Within r2SCAN+rVV10 with HSE06 band edges, P-3m1 BaMg2Bi2(10-11) on Pm-3m Ca3PN(100) is found to have a conduction band step from Ca3PN to BaMg2Bi2 of -0.75 eV.
F-43m BP(110) on F-43m GaN(110) was studied in r2SCAN+rVV10 with dielectric-dependent hybrid r2SCAN band edges (remark: this method missed its lab check), where its conduction band step from GaN to BP equals 0.83 eV.